Compound & Symmetry & System & Theory & Remark & Result \\
\hline
Y3FeZn & C2/m & - & DFT (r2SCAN) & - & mean Bader charge (Y) 1.16 e; mean Bader charge (Fe) -1.69 e; mean Bader charge (Zn) -1.80 e \\
LiBSe2 & I-42d & under 3 GPa & BLYP & without LO-TO splitting & highest zone-center phonon 576 cm-1 \\
CoCuGa2 & P4/mmm & - & DFT (r2SCAN) & - & interband ε2 (0.5 eV) 52; interband ε2 (0.75 eV) 26; interband ε2 (1 eV) 25; interband ε2 (1.25 eV) 28; interband ε2 (1.5 eV) 22; interband ε2 (2 eV) 18 \\
Cd3GeO4 & P1 & on the lattice of Hg3GeO4 & hybrid DFT (HSE06) & - & onset of strong absorption (10 per μm) 2.853 eV; reflectance at 589 nm 15.54 %; refractive index at 589 nm 2.301; extinction coefficient at 589 nm 0.000; refractive index at 193 nm 1.568; extinction coefficient at 193 nm 0.803 \\
LiIn3As2Te2 & P-4m2 & - & DFT-PBEsol & - & electron effective mass 0.05 m_e \\
Co3O5F & Pmn2_1 & - & hybrid DFT (HSE06) & - & calculated band gap 0.49 eV \\
Ni6ZnAl & P4/mmm & - & DFT (r2SCAN) & - & magnetic moment 0.29 μB/atom \\
ZrAuAl & P6_3mc & - & DFT (r2SCAN) & - & calculated band gap with spin-orbit coupling 0.00 eV \\